With DFT (r2SCAN), we obtain for V4Mo3Cr2 intermetallic (space group No. 12) an energy above hull of 75 meV/atom, a cohesive energy of 4.75 eV/atom, a states at Fermi level of 0.67 per eV per atom, an unenhanced Sommerfeld coefficient of 14.22 mJ/(mol K²) and a density of 8.11 g/cm³. Calculations on the yttrium indium germanide Y2In3Ge (space group No. 25) with DFT (r2SCAN) yield an energy above hull of 195 meV/atom, a cohesive energy of 3.70 eV/atom, a states at Fermi level of 0.41 per eV per atom, an unenhanced Sommerfeld coefficient of 5.76 mJ/(mol K²) and a density of 6.67 g/cm³. Calculations on the rubidium zinc uranium sulfide Rb2ZnU2S6 (space group No. 12) with r2SCAN+rVV10 yield an energy above hull of 99 meV/atom, a cohesive energy of 4.58 eV/atom, a states at Fermi level of 0.17 per eV per atom, an unenhanced Sommerfeld coefficient of 4.3 mJ/(mol K²), a density of 4.76 g/cm³ and a formation energy with spin-orbit coupling of -1.515 eV/atom. With DFT (r2SCAN), we obtain for V8Cr2Co intermetallic (space group No. 12) an energy above hull of 21 meV/atom, a cohesive energy of 4.50 eV/atom, a states at Fermi level of 0.83 per eV per atom, an unenhanced Sommerfeld coefficient of 21.4 mJ/(mol K²) and a density of 6.91 g/cm³. Calculations on La5Bi intermetallic (space group No. 65) with DFT (r2SCAN) yield an energy above hull of 99 meV/atom, a cohesive energy of 4.02 eV/atom, a states at Fermi level of 1.18 per eV per atom, an unenhanced Sommerfeld coefficient of 16.62 mJ/(mol K²), a density of 7.20 g/cm³ and a formation energy with spin-orbit coupling of -0.344 eV/atom. With DFT (r2SCAN), we obtain for the barium scandium indium oxide Ba2ScInO6 (space group No. 225) an energy above hull of 118 meV/atom, a cohesive energy of 5.28 eV/atom, a states at Fermi level of 0.60 per eV per atom, an unenhanced Sommerfeld coefficient of 14.2 mJ/(mol K²) and a density of 5.92 g/cm³. Calculations on TiV5Pd2 intermetallic (space group No. 115) with DFT (r2SCAN) yield an energy above hull of 59 meV/atom, a cohesive energy of 4.72 eV/atom, a states at Fermi level of 0.97 per eV per atom, an unenhanced Sommerfeld coefficient of 18.24 mJ/(mol K²) and a density of 7.55 g/cm³. With DFT (r2SCAN), we obtain for SrCa3Pd8 intermetallic (space group No. 160) an energy above hull of 5 meV/atom, a cohesive energy of 4.10 eV/atom, a states at Fermi level of 0.51 per eV per atom, an unenhanced Sommerfeld coefficient of 14.4 mJ/(mol K²) and a density of 7.65 g/cm³. Calculations on V2Ru3Zn (space group P4/mmm) with DFT (r2SCAN) yield an energy above hull of 0.0 meV/atom, a cohesive energy of 5.32 eV/atom, a states at Fermi level of 0.56 per eV per atom, an unenhanced Sommerfeld coefficient of 7.98 mJ/(mol K²) and a density of 9.74 g/cm³. Calculations on Ni4CuSn intermetallic (space group No. 12) with DFT (r2SCAN) yield an energy above hull of 78 meV/atom, a cohesive energy of 4.31 eV/atom, a states at Fermi level of 0.71 per eV per atom, an unenhanced Sommerfeld coefficient of 10.08 mJ/(mol K²), a density of 9.59 g/cm³ and a formation energy with spin-orbit coupling of -0.012 eV/atom. With DFT (r2SCAN), we obtain for Ba3In2Al2 intermetallic (space group No. 12) an energy above hull of 43 meV/atom, a cohesive energy of 3.00 eV/atom, a states at Fermi level of 0.53 per eV per atom, an unenhanced Sommerfeld coefficient of 8.75 mJ/(mol K²) and a density of 4.50 g/cm³. With DFT (r2SCAN), we obtain for TaNbVW (space group Pmmm) an energy above hull of 79 meV/atom, a cohesive energy of 6.79 eV/atom, a states at Fermi level of 0.74 per eV per atom, an unenhanced Sommerfeld coefficient of 7.00 mJ/(mol K²), a density of 12.76 g/cm³ and a formation energy with spin-orbit coupling of -0.033 eV/atom. When TaNbVW (Im-3m) is measured, the density is 12.65 g/cm³ (polycrystal, as-cast). Calculations on the lanthanum nickel gold arsenide La2Ni3AuAs4 (space group No. 115) with DFT (r2SCAN) yield an energy above hull of 43 meV/atom, a cohesive energy of 4.53 eV/atom, a states at Fermi level of 0.40 per eV per atom, an unenhanced Sommerfeld coefficient of 9.4 mJ/(mol K²), a density of 8.73 g/cm³ and a formation energy with spin-orbit coupling of -0.858 eV/atom. Calculations on IrAuZn2 (space group P4/mmm) with DFT (r2SCAN) yield an energy above hull of 7 meV/atom, a cohesive energy of 3.61 eV/atom, a states at Fermi level of 0.23 per eV per atom, an unenhanced Sommerfeld coefficient of 2.16 mJ/(mol K²), a density of 14.99 g/cm³ and a formation energy with spin-orbit coupling of -0.243 eV/atom. Calculations on the silver vanadium selenide AgV4Se8 (space group No. 216) with DFT (r2SCAN) yield an energy above hull of 19 meV/atom, a cohesive energy of 4.00 eV/atom, a states at Fermi level of 0.55 per eV per atom, an unenhanced Sommerfeld coefficient of 17.0 mJ/(mol K²) and a density of 5.65 g/cm³. Calculations on the cerium uranium oxide CeU2O6 (space group No. 71) with r2SCAN+U yield an energy above hull of 13 meV/atom, a states at Fermi level of 0.24 per eV per atom, an unenhanced Sommerfeld coefficient of 5.22 mJ/(mol K²), a density of 9.66 g/cm³ and a states at Fermi level with spin-orbit coupling of 0.34 per eV per atom. Calculations on Ca3Rh6Sn5 intermetallic (space group No. 59) with DFT (r2SCAN) yield an energy above hull of 13 meV/atom, a cohesive energy of 4.58 eV/atom, a states at Fermi level of 0.34 per eV per atom, an unenhanced Sommerfeld coefficient of 11.1 mJ/(mol K²), a density of 7.64 g/cm³ and a formation energy with spin-orbit coupling of -0.639 eV/atom. With DFT (r2SCAN), we obtain for the tungsten manganese boride W3MnB4 (space group No. 25) an energy above hull of 5 meV/atom, a cohesive energy of 6.89 eV/atom, a states at Fermi level of 0.30 per eV per atom, an unenhanced Sommerfeld coefficient of 5.68 mJ/(mol K²), a density of 13.55 g/cm³ and a formation energy with spin-orbit coupling of -0.386 eV/atom. Calculations on the iridium silicide IrSi2 (space group No. 64) with DFT (r2SCAN) yield an energy above hull of 73 meV/atom, a cohesive energy of 6.01 eV/atom, a states at Fermi level of 0.16 per eV per atom, an unenhanced Sommerfeld coefficient of 1.14 mJ/(mol K²), a density of 9.36 g/cm³ and a formation energy with spin-orbit coupling of -0.507 eV/atom. Calculations on the zirconium carbide Zr10C9 (space group No. 15) with DFT (r2SCAN) yield an energy above hull of 0.0 meV/atom, a cohesive energy of 7.59 eV/atom, a states at Fermi level of 0.22 per eV per atom, an unenhanced Sommerfeld coefficient of 9.9 mJ/(mol K²) and a density of 6.46 g/cm³. With DFT (r2SCAN), we obtain for the lutetium cadmium nitride Lu3CdN (space group No. 221) an energy above hull of 0.0 meV/atom, a cohesive energy of 4.77 eV/atom, a states at Fermi level of 0.14 per eV per atom, an unenhanced Sommerfeld coefficient of 1.65 mJ/(mol K²) and a density of 10.62 g/cm³. Calculations on Ba7Bi2AsO2 (space group I4/mmm) with r2SCAN+rVV10 yield an energy above hull of 51 meV/atom, a cohesive energy of 4.18 eV/atom, a states at Fermi level of 0.38 per eV per atom, an unenhanced Sommerfeld coefficient of 10.8 mJ/(mol K²), a density of 6.12 g/cm³ and a formation energy with spin-orbit coupling of -1.716 eV/atom. With DFT (r2SCAN), we obtain for Fe2Ni3 intermetallic (space group No. 43) an energy above hull of 95 meV/atom, a cohesive energy of 4.68 eV/atom, a states at Fermi level of 0.60 per eV per atom, an unenhanced Sommerfeld coefficient of 7.15 mJ/(mol K²) and a density of 8.52 g/cm³. With DFT (r2SCAN), we obtain for Ag3Zn2Al intermetallic (space group No. 123) an energy above hull of 29 meV/atom, a cohesive energy of 2.55 eV/atom, a states at Fermi level of 0.20 per eV per atom, an unenhanced Sommerfeld coefficient of 2.88 mJ/(mol K²) and a density of 8.51 g/cm³.